First-principles data

TiAtCl2 (space group Amm2) was studied in r²SCAN+U+rVV10, where its E_f equals -1.44 eV per atom.

Within r2SCAN, TiNb (space group P21/m) is found to have an E_f of 0.05 eV per atom.

A random substitutional alloy of Sc0.25Hf0.75Al3 (space group Pm-3m) was studied in r2SCAN, where its E_f equals -0.43 eV per atom.

YAu2Si (space group Cmcm) was studied in r2SCAN, where its E_f equals -0.71 eV per atom.

Within r²SCAN+D3(BJ), C3H3BrN2Se3 (space group P21/m) is found to have an E_f of 0.22 eV per atom.

TiTaSb (space group I4/mmm) was studied in PBEsol, where its E_f equals -0.37 eV per atom.

Within MACE-MPA-0 (machine-learned potential), TaNb6Au (space group Pm-3) is found to have an E_f of -0.05 eV per atom.

K2PdI2Br2 (space group Pmm2) was studied in r²SCAN+rVV10, where its E_f equals -1.18 eV per atom.